First-principles data

1. EuPtSi [No. 198]: r²SCAN volume per atom 22.0 Å^3/atom
2. amorphous Se-S-Ge-Te (26 at.% S, 13 at.% Ge and 8 at.% Te, balance Se): r²SCAN with HSE06's shift (remark: a learned potential made the glass) optical constant n at 1550 nm 2.527
3. PdSnS [P213]: r²SCAN shifted to the HSE06 gap long-wavelength refractive index 5.09, electronic dielectric constant 25.9, real refractive index (589 nm) 3.76, absorption threshold for vertical transitions at α = 1 μm⁻¹ 0.69 eV, theoretical onset energy in excess of the band gap E_g 0.35 eV, absorption threshold for vertical transitions at α = 10 μm⁻¹ 0.73 eV
4. Au3Bi4La3 [No. 220]: r²SCAN+rVV10 E_form -0.95 eV per atom
5. Al3As5B2 [No. 44], -1.5% (100) biaxial strain: r²SCAN frequency of the lowest Γ-point optical mode (negative values denote imaginary frequencies) 81.12 cm⁻¹
6. Bi2In2Sr [No. 63]: r²SCAN+rVV10 maximum ρλ over the transport axes 126 ×10⁻¹⁶ Ω m²
7. Al6CuSi2 [No. 189]: MS-B86bl E_form 0.02 eV per atom
8. Mn2Pd5V [No. 55]: r²SCAN shortest V–Pd bond length 2.66 angstrom, shortest Mn–Pd bond length 2.70 angstrom